Calculated properties

compound & symmetry & case & method & remark & result \\
\hline
CaIn2 & P6_3/mmc & - & LDA & - & D(E) averaged from about 0.2 eV below to about 0.2 eV above E_F 0.151 states/eV per atom \\
ordered TiSi0.5Ge0.5 & P-6m2 & -1.6% biaxial strain in the (0001) plane & r2SCAN & doubtful & D(E) averaged from about 0.2 eV below to about 0.2 eV above E_F 0.349 states/eV per atom \\
VWC & I-4m2 & - & PBEsol & - & D(E) averaged from about 0.2 eV below to about 0.2 eV above E_F 0.657 states/eV per atom; Voigt–Reuss–Hill shear modulus 140.5 GPa; polycrystalline Young's modulus (Hill) 354.8 GPa; C11 615.3 GPa; C12 130.4 GPa; C13 150.6 GPa \\
V3Sn & Pm-3n & on the lattice of Nb3Sn & PBE & - & D(E) averaged from about 0.2 eV below to about 0.2 eV above E_F 1.686 states/eV per atom \\
Sr2AlBiO6 & P4/mmm & - & PBEsol & doubtful & D(E) averaged from about 0.2 eV below to about 0.2 eV above E_F 0.055 states/eV per atom \\
YB6 & Pm-3m & at 10 GPa & PBEsol & - & D(E) averaged from about 0.2 eV below to about 0.2 eV above E_F 0.115 states/eV per atom \\
AgCuAl2 & P4/mmm & - & PBEsol & - & D(E) averaged from about 0.2 eV below to about 0.2 eV above E_F 0.372 states/eV per atom; average Fermi velocity 8.801 10⁵ m/s; directionally averaged bare plasma frequency 8.362 eV; ω_p (basal plane) 8.210 eV; Drude plasma energy ħω_p along the c axis 8.658 eV; orientation-averaged ρλ product 7.457 10⁻¹⁶ Ω m² \\
WCu2Pt & P4/mmm & on the lattice of WMo2Pt & PBE & - & D(E) averaged from about 0.2 eV below to about 0.2 eV above E_F 1.450 states/eV per atom; average Fermi velocity 2.389 10⁵ m/s \\
W2PtAl5 & P4/mmm & - & PBEsol & - & D(E) averaged from about 0.2 eV below to about 0.2 eV above E_F 0.530 states/eV per atom; Voigt–Reuss–Hill shear modulus 72.18 GPa; polycrystalline Young's modulus (Hill) 190.1 GPa; C11 252.4 GPa; C12 168.3 GPa; C13 113.4 GPa \\
MoTaW2 & P4/mmm & on the lattice of TiTaW2 & PBEsol & - & D(E) averaged from about 0.2 eV below to about 0.2 eV above E_F 0.379 states/eV per atom; average Fermi velocity 7.856 10⁵ m/s; directionally averaged bare plasma frequency 6.961 eV; ω_p (basal plane) 6.916 eV; Drude plasma energy ħω_p along the c axis 7.049 eV; orientation-averaged ρλ product 9.911 10⁻¹⁶ Ω m² \\
NbRuRhGa & P4mm & - & WC & - & D(E) averaged from about 0.2 eV below to about 0.2 eV above E_F 0.689 states/eV per atom; average Fermi velocity 3.814 10⁵ m/s \\
CuAl4 & I4/mmm & - & PBEsol & - & D(E) averaged from about 0.2 eV below to about 0.2 eV above E_F 0.346 states/eV per atom; directionally averaged bare plasma frequency 9.280 eV; ω_p (basal plane) 9.742 eV; orientation-averaged ρλ product 7.152 10⁻¹⁶ Ω m²; in-plane ρλ product 6.645 10⁻¹⁶ Ω m² \\